Simulation summary

r2SCAN+U run on Cu1 Fe1 Lu2 O6 [P2₁/c, No. 14] finished: magnetic moment per formula unit = 3.0 μB
r2SCAN meta-GGA run on H4 Ni4 Sc1 [I4/m, No. 87] finished: magnetic moment per formula unit = 0.00 μB